DFT results

According to r2SCAN, As<sub>4</sub>Ba<sub>2</sub>Fe<sub>2</sub>OTi<sub>2</sub> in I4/mmm has a modulus of the titanium nuclear quadrupole coupling e²Qq/h of 45.5 MHz, a highest Ti NQR frequency of 9.72 MHz, a V<sub>zz</sub> at the Fe nucleus of 2.21 ×10²¹ V/m², a (V<sub>xx</sub> − V<sub>yy</sub>)/V<sub>zz</sub> at the Fe site of 0.90, a V<sub>zz</sub> at the O nucleus of -0.65 ×10²¹ V/m² and a (V<sub>xx</sub> − V<sub>yy</sub>)/V<sub>zz</sub> at the O site of 0.09.
According to r2SCAN, La<sub>2</sub>MgRh<sub>4</sub>Si<sub>3</sub> in P-4m2 has a modulus of the magnesium nuclear quadrupole coupling e²Qq/h of 2.85 MHz and a highest Mg NQR frequency of 0.856 MHz.
At the r2SCAN level, LaCoGa in P21/c shows a modulus of the cobalt nuclear quadrupole coupling e²Qq/h of 104 MHz, a highest Co NQR frequency of 22.2 MHz, a V<sub>zz</sub> at the Ga nucleus of -13.7 ×10²¹ V/m², a (V<sub>xx</sub> − V<sub>yy</sub>)/V<sub>zz</sub> at the Ga site of 0.81, a modulus of the gallium nuclear quadrupole coupling e²Qq/h of 56.8 MHz and a highest Ga NQR frequency of 31.3 MHz.
At the r2SCAN+U level, monoclinic ilvaite CaFe<sub>3</sub>HO<sub>9</sub>Si<sub>2</sub> shows a modulus of the hydrogen nuclear quadrupole coupling e²Qq/h of 0.217 MHz and a highest H NQR frequency of 0.163 MHz.
At the r2SCAN level, AlAu<sub>4</sub>BaGa<sub>2</sub> in R-3m shows a modulus of the gallium nuclear quadrupole coupling e²Qq/h of 30.4 MHz, a highest Ga NQR frequency of 15.2 MHz, a V<sub>zz</sub> at the Al nucleus of 0.36 ×10²¹ V/m², a (V<sub>xx</sub> − V<sub>yy</sub>)/V<sub>zz</sub> at the Al site of 0.00, a modulus of the aluminum nuclear quadrupole coupling e²Qq/h of 1.28 MHz and a highest Al NQR frequency of 0.385 MHz.
At the r2SCAN level, K<sub>2</sub>O<sub>6</sub>OsSr in I4/m shows a modulus of the strontium nuclear quadrupole coupling e²Qq/h of 0.864 MHz and a highest Sr NQR frequency of 0.144 MHz.
At the r2SCAN+rVV10 level, CuMnTe4 in P2/m shows a modulus of the manganese nuclear quadrupole coupling e²Qq/h of 6.18 MHz and a highest Mn NQR frequency of 1.64 MHz.
According to r2SCAN, PdAlCrO6 in P42nm has a modulus of the chromium nuclear quadrupole coupling e²Qq/h of 28.7 MHz and a highest Cr NQR frequency of 14.8 MHz.
According to r2SCAN+rVV10, C<sub>14</sub>H<sub>21</sub>N<sub>3</sub>OS in P-1 has a modulus of the sulfur nuclear quadrupole coupling e²Qq/h of 36.5 MHz and a highest S NQR frequency of 18.9 MHz.
According to r2SCAN+rVV10, Ba2MgAsP in Cmc21 has a modulus of the arsenic nuclear quadrupole coupling e²Qq/h of 40.9 MHz, a highest As NQR frequency of 21.0 MHz, a V<sub>zz</sub> at the P nucleus of 3.51 ×10²¹ V/m² and a (V<sub>xx</sub> − V<sub>yy</sub>)/V<sub>zz</sub> at the P site of 0.77.
At the r2SCAN level, BaGePt<sub>2</sub> in Pmmn shows a modulus of the germanium nuclear quadrupole coupling e²Qq/h of 22.8 MHz and a highest Ge NQR frequency of 3.79 MHz.
According to r2SCAN, MgOZr<sub>3</sub> in Cmcm has a modulus of the oxygen nuclear quadrupole coupling e²Qq/h of 0.743 MHz and a highest O NQR frequency of 0.214 MHz.
According to r2SCAN+U, MnTiTeO6 in P-31c has a modulus of the oxygen nuclear quadrupole coupling e²Qq/h of 5.86 MHz and a highest O NQR frequency of 1.66 MHz.
At the r2SCAN level, CaLa<sub>2</sub>O<sub>6</sub>Sn in R-3 shows a modulus of the lanthanum nuclear quadrupole coupling e²Qq/h of 101 MHz, a highest La NQR frequency of 21.7 MHz, a V<sub>zz</sub> at the Sn nucleus of -0.98 ×10²¹ V/m², a (V<sub>xx</sub> − V<sub>yy</sub>)/V<sub>zz</sub> at the Sn site of 0.00, a V<sub>zz</sub> at the O nucleus of 3.76 ×10²¹ V/m² and a (V<sub>xx</sub> − V<sub>yy</sub>)/V<sub>zz</sub> at the O site of 0.87.
According to r2SCAN, BaLaCu10 in Pmmm has a modulus of the lanthanum nuclear quadrupole coupling e²Qq/h of 64.4 MHz and a highest La NQR frequency of 13.8 MHz.
According to r2SCAN, LaRuSn in C2/m has a modulus of the ruthenium nuclear quadrupole coupling e²Qq/h of 183 MHz, a highest Ru NQR frequency of 52.4 MHz, a V<sub>zz</sub> at the Sn nucleus of -18.0 ×10²¹ V/m² and a (V<sub>xx</sub> − V<sub>yy</sub>)/V<sub>zz</sub> at the Sn site of 0.85.
According to r2SCAN+rVV10, KDy(C<sub>2</sub>O<sub>4</sub>)(SO<sub>4</sub>)·H<sub>2</sub>O in P2<sub>1</sub>/c has a modulus of the sulfur nuclear quadrupole coupling e²Qq/h of 2.44 MHz and a highest S NQR frequency of 1.32 MHz.
At the r2SCAN+U level, I<sub>8</sub>K<sub>3</sub>PuRb<sub>3</sub> in R-3m shows a modulus of the potassium nuclear quadrupole coupling e²Qq/h of 0.645 MHz and a highest K NQR frequency of 0.338 MHz.
At the r2SCAN level, Hf<sub>3</sub>InN<sub>2</sub> in P6<sub>3</sub>/mmc shows a modulus of the nitrogen nuclear quadrupole coupling e²Qq/h of 0.160 MHz and a highest N NQR frequency of 0.120 MHz.
At the r2SCAN+rVV10 level, KLaS<sub>4</sub>U in Imma shows a modulus of the lanthanum nuclear quadrupole coupling e²Qq/h of 60.7 MHz and a highest La NQR frequency of 12.9 MHz.
At the r2SCAN level, SrIn4Ga3 in P4/mmm shows a modulus of the indium nuclear quadrupole coupling e²Qq/h of 107 MHz and a highest In NQR frequency of 17.7 MHz.
At the r2SCAN level, CuNNi<sub>4</sub> in C2/c shows a modulus of the nitrogen nuclear quadrupole coupling e²Qq/h of 0.398 MHz and a highest N NQR frequency of 0.365 MHz.
According to r2SCAN, PdZn2In in Cmcm has a modulus of the zinc nuclear quadrupole coupling e²Qq/h of 9.00 MHz, a highest Zn NQR frequency of 2.70 MHz, a V<sub>zz</sub> at the In nucleus of -15.8 ×10²¹ V/m², a (V<sub>xx</sub> − V<sub>yy</sub>)/V<sub>zz</sub> at the In site of 0.32, a modulus of the indium nuclear quadrupole coupling e²Qq/h of 295 MHz and a highest In NQR frequency of 48.7 MHz.
According to r2SCAN+rVV10, Au<sub>2</sub>BiSb<sub>2</sub> in R-3m has a modulus of the antimony nuclear quadrupole coupling e²Qq/h of 165 MHz and a highest Sb NQR frequency of 49.4 MHz.